{"compound": "Au₄MnSc", "space_group": "P4/mmm", "method": "r2SCAN", "ρλ along the worst axis [×10⁻¹⁶ Ω m²]": 21.0}
{"compound": "B1 lithium fluoride", "method": "r2SCAN", "D_calc [g/cm³]": 2.71, "ΔE vs. competing phases [meV per atom]": -764, "cohesive energy per atom [eV per atom]": 4.40, "expt.": "density 2601 kg/m³ (298 K), cohesive energy 850 kJ/mol"}
{"compound": "Tc₂MnKO₈", "space_group": "P-3m1", "method": "r2SCAN", "Curie point temperature [K]": 162, "T_ord (mean field) [K]": 265, "Curie-Weiss temperature θ_CW [K]": 265, "spin wave (SW) bandwidth W_SW [meV]": 52}
{"compound": "NiPtAu8", "space_group": "P4/m", "method": "vdW-DF", "formation energy [eV per atom]": 0.1}
{"compound": "Zn₂Y₂Se₅", "space_group": "P-4m2", "method": "r2SCAN+rVV10", "formation energy [eV per atom]": -1.6}
{"compound": "Ti₄AuN₂S", "space_group": "P-6m2", "method": "r2SCAN", "free-carrier plasma energy without interband screening [eV]": 3.78, "lowest principal unscreened plasma frequency [eV]": 2.59, "lowest plasmon energy [eV]": 15.51, "−ε_1/ε_2 at 633 nm": 0.16, "solar absorptivity of the opaque material [%]": 40, "visible transmittance T_vis at a film thickness of 10 nm [%]": 25}
{"compound": "Al₂GaB₂As₅", "space_group": "R3m", "method": "evGW0@r2SCAN", "calculated minimum vertical band gap [eV]": 1.138, "median photon energy hν for optical transitions [eV]": 5.572}
{"compound": "CaSrO₂", "space_group": "P4/nmm", "system": "2:2 superlattice", "method": "LDA", "remark": "doubtful", "electron band mass [m_e]": 0.53}